First-principles data

compound & space group & case & method & remark & result \\
\hline
MoIr$_{3}$ contact on InAs(001) & - & - & r2SCAN meta-GGA & - & interface energy 1.46 J/m^2 \\
Zn2GaO2N & Cmc21 & Zn vacancy, in equilibrium with the phases into which the crystal would decompose & r2SCAN with HSE06 band edges & - & formation energy E$_{f}$ of the defect with charge +1 for a Fermi level at the top of the valence band 4.96 eV; formation energy E$_{f}$ of the defect with charge -1 for a Fermi level at the top of the valence band 5.94 eV; formation energy E$_{f}$ of the defect with charge -2 for a Fermi level at the top of the valence band 8.31 eV \\
CrMo$_{4}$W$_{3}$ & P4/mmm, no. 123 & - & r2SCAN meta-GGA & - & product of resistivity and electron mean free path along the least favourable axis 9.88 ×10⁻¹⁶ Ω m²; spin polarisation of the current -11 % \\
Mg$_{4}$PdY & Pmma, no. 51 & (201) slab & r2SCAN meta-GGA & - & E$_{vac}$ − E$_{F}$ 3.36 eV \\
AsF$_{5}$Fr$_{2}$O & I4mm, no. 107 & - & r2SCAN+D4 & - & low-frequency dielectric constant 5.1 \\
GaN & - & beryllium–sulfur complex (Be$_\text{Ga}$–S$_\text{N}$) & r2SCAN meta-GGA & - & association energy for Be$_\text{Ga}^{-}$ + S$_\text{N}^{+}$ ⇌ (Be$_\text{Ga}$-S$_\text{N}$)$^{0}$ (positive means attraction) 1.16 eV \\
BiThZr & C2/m, no. 12 & (001) slab & r2SCAN+rVV10 & - & surface energy per unit area 0.88 J/m^2 \\
Bi$_{4}$O$_{11}$V$_{2}$ & P$\bar{1}$, no. 2 & nickel on the vanadium site (Ni$_\text{V}$), growth conditions giving the lowest defect formation energy & r2SCAN with HSE06 band edges & - & formation energy E$_{f}$ of the defect with charge +2 for a Fermi level at the top of the valence band 0.59 eV; formation energy E$_{f}$ of the defect with charge 0 for a Fermi level at the top of the valence band 2.29 eV; formation energy E$_{f}$ of the defect with charge -1 for a Fermi level at the top of the valence band 3.96 eV; formation energy E$_{f}$ of the defect with charge -2 for a Fermi level at the top of the valence band 4.91 eV; formation energy E$_{f}$ of the defect with charge -3 for a Fermi level at the top of the valence band 6.76 eV \\
HfS$_{2}$Se$_{2}$Sn & P$\bar{3}$m1, no. 164 & - & vdW-DF-cx & doubtful: it includes the strain energy of another functional's geometry & formation energy from the elements -0.98 eV per atom \\
Br$_{6}$GaRb$_{2}$Sc & R$\bar{3}$, no. 148 & - & DFT (PBEsol) & without LO-TO splitting & highest optical phonon frequency at Γ 225 cm^-1 \\
C$_{12}$H$_{8}$O$_{3}$S & P$\bar{1}$, no. 2 & - & r2SCAN+rVV10 & - & EFG tensor eigenvalue V$_{zz}$ for S -0.86 ×10²¹ V/m²; EFG asymmetry parameter η at the S site 0.77; magnitude of the S quadrupole coupling constant 1.45 MHz; highest S NQR frequency 0.793 MHz \\
La2TiPd3Sb4 & P-4m2 & - & r2SCAN meta-GGA & - & density of states at the Fermi energy including spin-orbit interaction 0.38 per eV per atom \\